formula  symmetry  system  lab value  theory  remark  result
Cs2AuH2  I4/mmm  (110) surface  -  r2SCAN+rVV10  -  E_surf 0.27 J m⁻²
Sr2MgAlN3  Pc, No. 7  -  -  r2SCAN  -  theoretical density 4.28 g/cm³; atomization energy per atom 4.39 eV atom⁻¹
In2PbCl2Br2  C2/m, No. 12  -  -  SCAN+rVV10  -  volume per atom 33.0 A^3/atom
Nb3TiRh2  P4mm  -  -  PBEsol  -  bulk elastic modulus 207 GPa
MgHgO2  R-3m, No. 166  -  -  r2SCAN  -  frequency of the lowest Γ-point optical mode (negative values denote imaginary frequencies) 134.5 cm^-1; one-third of the trace of the high-frequency dielectric tensor 4.837; static refractive index n(0) averaged over directions 2.199
V3CAs  Cmcm, No. 63  -  -  PBEsol  -  bulk elastic modulus 209 GPa
LaY2Ni2B2N3  I4/mmm, No. 139  -  -  r2SCAN  -  Ni 3d electron count per atom (filled states) 8.7; centroid of the occupied Ni 3d PDOS (EF = 0) -2.50 eV; B 2p electron count per atom (filled states) 2.3; centroid of the occupied B 2p PDOS (EF = 0) -4.63 eV; N 2p electron count per atom (filled states) 4.0; centroid of the occupied N 2p PDOS (EF = 0) -3.80 eV
HfRh in contact with CdTe(110)  -  -  -  r2SCAN with HSE06 band edges  this method failed its lab check  electron Schottky barrier -0.04 eV; hole Schottky barrier 1.28 eV
Bi3SbO7  P-1, No. 2  gap: G0W0  -  MPB, on r2SCAN with the gap of G0W0 from r2SCAN  -  shortest wavelength with anomalous dispersion in a waveguide 621 nm
KNaZnO2  C2/c, No. 15  -  -  r2SCAN  -  bulk elastic modulus 62 GPa
Sc3IrGa2AlGe2  Amm2  -  -  r2SCAN  -  average interband dielectric loss factor ε″ over the 800–2500 nm band 13
LaMn2PN  Cmcm, No. 63  (010) slab  -  r2SCAN  -  E_surf 1.37 J m⁻²
Mo3B2(100) (P4/mbm) on a MgSiAs2(101) (I-42d) substrate  -  -  -  r2SCAN+rVV10  this method failed a lab check: work of separation  work of separation per unit area 2.95 J m⁻²
HfZr3S8  R-3m, No. 166  -  -  HSE06+D3  -  a 7.304 Å; lattice parameter c 18.38 Å; theoretical density 4.156 g/cm³; average nearest-neighbor distance ⟨dNN⟩ 2.542 Å; average interlayer distance d 6.127 Å
Ta5Au  Cmmm  -  -  r2SCAN  -  density of states at the Fermi level with spin-orbit coupling 0.84 per eV per atom
ZrSnTe  P4/nmm, No. 129  negative charge carriers (e⁻)  -  r2SCAN + SOC  The undoped crystal's own electrons and holes change the coefficient by 10 μV/K or more up to 10²¹ per cm³ at 300 K, up to 10²¹ at 600 K and up to 10²¹ at 900 K, and the second set's often at heavier doping and lower temperature too. Those values, of which some even have their sign reversed, hang on the overlap, and on giving electrons and holes the same relaxation time. r2SCAN can close a real gap. HSE06 gives these bands no gap  thermoelectric power at 300 K and a carrier density of 1e+20 cm⁻³ -12 μV K⁻¹; thermoelectric power at 300 K and a carrier density of 1e+21 cm⁻³ -33 μV K⁻¹
GaAl3O6  P-1  Mg on Ga's site  -  DD-RSH-CAM  further charges may be stable  acceptor ionization energy (0/-1) 2.56 eV; transition level ε(0/-1) measured down from the CBM 5.25 eV
sternbergite (AgFe2S3)  -  temp. 300 K  -  r2SCAN  -  frequency at which the normalised accumulated lattice thermal conductivity for 100 nm crystallites reaches 50% 32 cm^-1; frequency at which the normalised accumulated lattice thermal conductivity for 100 nm crystallites reaches 90% 145 cm^-1
Er(SeO3)F  P21/c, No. 14  -  -  r2SCAN  -  volume per atom 13.1 A^3/atom
cubic pyrochlore scandium digermanate  -  -  Sc2Ge2O7 (C2/m): refractive index 1.847  HSE06  -  optical dielectric constant 4.08; RI 2.02; refractive index anisotropy (Δn) 0.000; reflectance in the transparent region below the gap 0.114; high-frequency polarizability α∞ 13.4 Å³ per formula unit
La2MgZnTe5  Cmc21, No. 36  V_Mg  -  r2SCAN+rVV10 with HSE06 band edges  further charges may be stable  transition level ε(+2/0) measured from the VBM 0.08 eV; transition level ε(+2/0) measured down from the CBM 1.30 eV; transition level ε(0/-2) measured from the VBM 0.21 eV; transition level ε(0/-2) measured down from the CBM 1.16 eV
MgSnSb2  I-42d, No. 122  -  -  r2SCAN+rVV10  -  E above hull 23 meV atom⁻¹; atomization energy per atom 2.91 eV atom⁻¹; theoretical density 4.68 g/cm³; formation energy with SOC -0.190 eV atom⁻¹
zinc orthosilicate-I  -  -  band gap 5.4 eV (willemite)  DD-RSH-CAM  -  calculated largest spacing between adjacent energy levels near the Fermi level 7.250 eV; calculated energy of the lowest unoccupied state relative to the highest occupied state 7.250 eV
Y2GaSi  P21/m, No. 11  (10-1) slab  -  r2SCAN  -  E_surf 0.97 J m⁻²